First-principles data

## defect chalcopyrite zinc gallium selenide (space group I4̄)
vdW-DF-cx results
lattice parameter a: 5.517 Å
lattice parameter c: 10.891 Å
lab value: a = 5.496, c = 10.99 Å (thiogallate)